First-principles data

Q: What does r2SCAN give for MgRh3Zn2 in P4/mmm?
A: The hyperbolic window width is 0.00 eV and the interband ε2 averaged over 800–2500 nm is 19.

Task: estimate the r2SCAN result for a-Si0.58Al0.32B0.1Ox (remark: a learned potential made the glass).
Answer: low-frequency dielectric constant 4.789

Q: What does r2SCAN+rVV10 give for the (101) surface of LaSeCl in Pnma (ending in Cl over La, from the bulk band edges)?
A: The surface ionisation energy is 5.72 eV.

Q: What does r2SCAN+rVV10 give for TlSrZnBr5 in C2/c?
A: The energy above the ground-state hull is 60 meV atom⁻¹, the atomization energy per atom is 3.15 eV atom⁻¹, the mass density is 4.49 g/cm3 and the formation energy per atom including spin-orbit coupling is -1.454 eV atom⁻¹.

Task: estimate the r2SCAN with HSE06's shift result for a-Si0.72Ge0.21B0.07Ox (remark: a learned potential made the glass).
Answer: calculated Tauc band gap 6.430 eV and optical constant n at 633 nm 1.487

Task: estimate the r2SCAN result for La12Co6Sb in Im-3.
Answer: calculated E_gap 0.00 eV

Q: What does N12 give for AuInSn2 in P4/mmm?
A: The lowest optical phonon frequency at Γ (imaginary shown as negative) is 44.25 1/cm.

Q: What does r2SCAN + spin-orbit coupling give for electron carriers in MoO3 in Pnma?
A: The maximum power factor divided by relaxation time at 300 K is 26 ×10¹⁰ W/(m K² s), the maximum power factor divided by relaxation time at 600 K is 53 ×10¹⁰ W/(m K² s) and the maximum power factor divided by relaxation time at 900 K is 78 ×10¹⁰ W/(m K² s).